Crystal  Space group  Case  Method  Remark  Result
lithium hexafluoroarsenate (LiAsF6)  #148  Si_As defect  r2SCAN with HSE06 band edges  further charges may be stable  number of unpaired electrons in the 0 charge state 1; number of unpaired electrons in the -1 charge state 0.00
Cs2Cu3ZnF12  #166  -  DFT (r2SCAN)  -  magnetic moment 0.09 μB per atom
Ra3PbO4  C2/m  -  DFT (r2SCAN)  -  average Bader volume of Ra 28.7 Å^3; average Bader volume of Pb 26.9 Å^3; average Bader volume of O 17.1 Å^3
zinc-blende cadmium selenide  -  -  r2SCAN+rVV10  -  cadmium 4d occupation number per atom 10; occupied Cd 4d band center relative to the valence band maximum -7.84 eV; selenium 4p occupation number per atom 5.2; occupied Se 4p band center relative to the valence band maximum -2.00 eV
VRhIr  #63  -  DFT (r2SCAN)  -  average partial charge on vanadium by Bader partitioning 1.23 e; average partial charge on rhodium by Bader partitioning -0.38 e; average partial charge on iridium by Bader partitioning -0.85 e
tungsten trioxide (WO3)  #113  V_O defect, 4e (0.24, 0.74, 0.51), under optimal growth conditions for forming this defect  r2SCAN with HSE06 band edges  further charges may be stable; The perfect crystal gains by a distortion that a defect or a carrier set off in another calculation, so it is probably unstable at 0 K, and these numbers are for the undistorted form  charge-state +2 formation energy (EF at the VB maximum) -3.44 eV
BaLa2Ru  #160  -  MACE-MPA-0 (machine-learned potential)  without LO-TO splitting  highest phonon wavenumber at q = 0 (without LO–TO splitting) 124 1/cm
InHfSbS5  #62  -  r2SCAN+rVV10  -  ρ 5.02 g/cc; energy relative to competing phases 66 meV atom⁻¹; cohesive energy per atom 4.40 eV/atom
Nb3AuN  #63  -  DFT (r2SCAN)  -  ε″ (interband, 0.5 eV) 69; ε″ (interband, 0.75 eV) 52; ε″ (interband, 1 eV) 38; ε″ (interband, 1.25 eV) 37; ε″ (interband, 1.5 eV) 31; ε″ (interband, 2 eV) 26
CaAlSbO4  #62  -  DFT (r2SCAN)  -  ρ 4.34 g/cc; cohesive energy per atom 5.45 eV/atom
LiLuTe2  #164  V_Li (q = 0) defect, 36-atom supercell, referenced to the pure elements  hybrid DFT (HSE06)  doubtful: it includes the strain energy of another functional's geometry  formation energy E_f 2.55 eV
Cr3N2  #12  -  DFT (r2SCAN)  -  minimum Cr–N interatomic distance 1.97 Å